Simulation summary

Within DFT (LDA), rhombohedral BiSbSe2Te in R3m, rhombohedral is found to have a unit-cell volume (hexagonal axes, Z = 3) of 422.5 Å³. Within DFT-HSE06, orthorhombic Y2W3O12 is found to have a cell volume (Z = 4) of 1442 Å³ and a volume per atom of 21.20 Å³. Within HSE06+D3(BJ), Ca2O2BrCl in C2/m is found to have a unit cell volume of 475.8 Å³ and a number of formula units Z of 4. orthorhombic Ag4Zn in Immm, orthorhombic was studied in DFT (LDA), where its cell volume equals 156.1 Å³ and its number of formula units Z equals 2.